Calculated properties

When PrAuAl [Pnma, no. 62] is calculated with r²SCAN, the λe-ph is 0.70, the share of the total EPC constant due to the three lowest-frequency phonon branches is 23 %, the superconducting transition temperature neglecting 4f magnetic moments is 2.9 K, the anisotropic superconducting Tc neglecting 4f magnetic moments is 3.1 K, the superconducting transition temperature from the McMillan equation without 4f moments is 3.3 K and the critical temperature Tc from the Allen–Dynes formula with the 4f electrons treated as nonmagnetic is 3.4 K. When Ta13Nb3 [Amm2, no. 38] is calculated with r²SCAN, the shortest Nb–Nb distance is 2.85 Å and the distance between the nearest tantalum and niobium atoms is 2.85 Å. We ran r2SCAN+rVV10 on La2Hf2O7(110) (Fd-3m) on top of Pt(110) (Fm-3m) (remark: this method missed its lab check) and found that its out-of-plane optical permittivity ε∞,⊥ of the film is 4.33. When La2RhAu3Al4 [P-4m2] is calculated with r²SCAN, the electronic density of states N(EF) with SO coupling is 0.58 per eV per atom.